compound & space group & system & theory & remark & result \\
\hline
La₅Nb₂O₁₂ & C2/m, No. 12 & - & r2SCAN & - & particle elongation (Gibbs–Wulff construction) 1.48; flatness of the Wulff polyhedron 1.149; area fraction of the dominant facet family in the Wulff shape 52 %; weighted surface energy γ̄ (Wulff shape) 0.85 J/m^2; energy of formation of a 5 nm nanocrystal -3.406 eV per atom; sphericity of the Wulff shape 0.88 \\
AgCdAlTe₃ & Cm, No. 8 & n-type conduction & r²SCAN + SOC & The undoped crystal's own electrons and holes change the coefficient by 10 μV/K or more up to 10¹⁸ per cm³ at 900 K, and the second set's often at heavier doping and lower temperature too. Those values hang on the gap, and on giving electrons and holes the same relaxation time. r2SCAN usually makes a gap too narrow. HSE06 gives these bands a gap of 1.22 eV & thermoelectric power (TEP) at 600 K with doping of 1e+18 per cubic centimetre -357 μV/K; thermoelectric power (TEP) at 600 K with doping of 1e+19 per cubic centimetre -190 μV/K; thermoelectric power (TEP) at 600 K with doping of 1e+20 per cubic centimetre -133 μV/K \\